{"compound": "rhombohedral Sc8C5", "space_group": "R-3m", "method": "r2SCAN+rVV10", "unit cell volume (hexagonal axes, 39 atoms) [Å³]": 629.5}
{"compound": "tetragonal NiRh5Fe2", "space_group": "I4/mmm", "method": "DFT (r2SCAN)", "remark": "doubtful", "cell volume V [Å³]": 210.0, "number of formula units Z": 2}